First-principles data

HSE06+SOC gives hole carriers in sulphotsumoite (Bi3Te2S) a Seebeck coefficient at 300 K (doping 1e+18 per cm³) of 79 μV/K, a Seebeck coefficient at 300 K (doping 1e+19 per cm³) of 102 μV/K, a Seebeck coefficient at 300 K (doping 1e+20 per cm³) of 107 μV/K and a Seebeck coefficient at 300 K (doping 1e+21 per cm³) of 4 μV/K.
r²SCAN gives Cs4V2O7 (space group C2/m, no. 12) an electrons per atom (filled shells, Cs 5p) of 5.9, a band centre from the valence band top (filled shells, Cs 5p) of -6.54 eV, an electrons per atom (filled shells, V 3d) of 3.0, a band centre from the valence band top (filled shells, V 3d) of -2.48 eV, an electrons per atom (filled shells, O 2p) of 4.9 and a band centre from the valence band top (filled shells, O 2p) of -1.48 eV.
HSE predicts that the Ag2CdSiSe2S2(100) surface (space group C2, no. 5) (outermost layer half a layer of Ag, subsurface Se, from the bulk band edges) has a surface ionization energy of 5.52 eV.
r²SCAN with HSE06 band edges predicts that cubic La2O3 (space group Ia-3, no. 206) has a p type limit above valence band of 0.78 eV and a n type limit below conduction band of 0.19 eV.
r²SCAN+D3(BJ)-ATM gives C2H6IP (space group Pbca, no. 61) a mean electron mass of 1.75 m_e.
r²SCAN+rVV10 predicts that Sb substituting for Te (site 2 of 2) in BiTe2Br4 (space group P-1) (1 in 8) has a net spin moment of the cell of 1 μB and a largest spin moment on one atom of 0.303 μB.
r²SCAN gives LaY3 (space group Cmmm, no. 65) (remark: metallic, and in good metals electrons carry most of the heat) a bulk over shear modulus of 1.36, a longitudinal sound speed of 3.41 km/s, a transverse sound speed of 2.08 km/s, a mean sound speed of 2.29 km/s, a Debye temperature of 210 K and a minimum lattice thermal conductivity of 0.40 W/(m K).
r²SCAN+rVV10 gives IrSb2O5 (space group Cc, no. 9) a volume of 12.3 Å³/atom.